ZnO (zinc oxide), interstitial arsenic (As(i)) diffusion, 3+ charge state; RPA+ on r2SCAN's orbitals (remark: In r2SCAN a form with the displaced host atom further from the guest, or the host further rearranged, lies up to 0.4 eV below the lowest compact form; this method missed its lab check); (0 0 1) in-plane migration barrier: 0.97 eV
ZrSnSeS3 [Pmn2_1]; r2SCAN+rVV10; B_0: 34 GPa